* Cd3Zn3Se2Te4 (space group Cm): MACE-MPA-0 (machine-learned potential) cell volume (Z = 2) 744.6 Å³
* Ti3C2Si MAX phase: GGA-PBEsol cell volume 140.9 Å³, number of atoms in the cell 12, volume per atom 11.75 Å³
* Re5Os3Pd4 (space group P3m1): r²SCAN cell volume (Z = 1) 174.5 Å³
* RbSn2Cl5 (space group I4/mcm): r2SCAN+rVV10 cell volume (Z = 4) 897.3 Å³
* AgTeS2 (space group Pmn2_1): HSE cell volume (Z = 2) 200.2 Å³
* V2O5 (space group I4/mmm): GGA-PBE cell volume 220.1 Å³, number of formula units Z 2
* CdMg2OTe2 (space group C222): r²SCAN cell volume 275.1 Å³, number of formula units Z 2, volume per atom 22.92 Å³
* Cs2TaBr6 (space group Fm-3m): WC cell volume (36 atoms) 1186 Å³, volume per atom 32.93 Å³
* C49 ZrSi2: r²SCAN cell volume 201.0 Å³, number of formula units Z 4
* MgTiO3 (space group Pm-3m): r2SCAN+D3(BJ) cell volume (5 atoms) 54.71 Å³, volume per atom 10.94 Å³
* Ti4RuRh (space group P4/mmm): r²SCAN cell volume (6 atoms) 91.29 Å³
* TiPt2Ag (space group I4/mmm): PET-OMat-S (machine-learned potential) cell volume (Z = 2) 125.9 Å³
* TaGeP (space group P4/nmm): r2SCAN+SOC cell volume (6 atoms) 95.35 Å³
* ScInN2 (space group P4/mmm): CHGNet 0.3.0 (machine-learned potential) cell volume 48.97 Å³, number of atoms in the cell 4
* Ag2Zn2AlGaTe6 (space group P1): r²SCAN cell volume (12 atoms) 360.4 Å³
* In2GeSiO7 (space group Cm): GGA-PBEsol cell volume (22 atoms) 274.5 Å³
* malayaite (CaSnSiO5): revPBE+D3 cell volume (Z = 4) 395.2 Å³
* Ti8GeBi2 (space group C2/m): r²SCAN cell volume 398.4 Å³, number of formula units Z 2, volume per atom 18.11 Å³
* MoO3 (space group R-3c): r²SCAN cell volume (hexagonal axes, Z = 6) 305.5 Å³, volume per atom 12.73 Å³
* MoPdAg2 (space group P2/m): r²SCAN cell volume 1299 Å³, number of formula units Z 20, volume per atom 16.24 Å³
* CuScW2O8 (space group C2/c): HSE cell volume 558.3 Å³, number of formula units Z 4, volume per atom 11.63 Å³
* BiThTiTaO8 (space group I-4): HSE cell volume 315.4 Å³, number of atoms in the cell 24
* Sc2GeS (space group P6_3/mmc): HSE cell volume 158.1 Å³, number of formula units Z 2, volume per atom 19.76 Å³
* Au2B (space group P6_3/mmc): MS-B86bl cell volume (Z = 2) 84.92 Å³
* HgCd3S4 (space group P-43m): r2SCAN+rVV10 cell volume 201.4 Å³, number of formula units Z 1
* TiMo5Ge2 (space group P-4m2): MACE-MPA-0 (machine-learned potential) cell volume 122.3 Å³, number of atoms in the cell 8
* Heusler MnCo2Ge: GGA-PBE cell volume (Z = 4) 188.3 Å³
* LaLuO3 (space group P3m1): MACE-MPA-0+D3(BJ) (machine-learned potential) cell volume (5 atoms) 71.62 Å³, volume per atom 14.32 Å³
* ScZrSi2 (space group Pmn2_1): r²SCAN cell volume (8 atoms) 142.7 Å³
* dhcp Pd (space group P6_3/mmc): GGA-PBE cell volume (4 atoms) 61.32 Å³
* Si4GeC3 (space group P-43m): MACE-MPA-0 (machine-learned potential) cell volume (Z = 1) 102.4 Å³, volume per atom 12.81 Å³
* CsGeF3 (space group R3m): r²SCAN cell volume (hexagonal axes, Z = 3) 319.5 Å³